Calculated properties

cubic Laves phase NdIr2 / LAK / unit cell volume: 462.2 Å³ / number of atoms in the cell: 24 / volume per atom: 19.26 Å³
CuGe2As3 (Cc) / r2SCAN+rVV10 / unit cell volume: 520.8 Å³ / number of formula units Z: 4
Ba2AlNbO6 (Fm-3m) / r²SCAN / volume of the conventional unit cell: 506.8 Å³ / number of formula units Z: 4 / volume per atom: 12.67 Å³
Nb2Mo5 (I4/mmm) / SevenNet-l3i5 (machine-learned potential) / unit cell volume: 231.6 Å³ / number of formula units Z: 2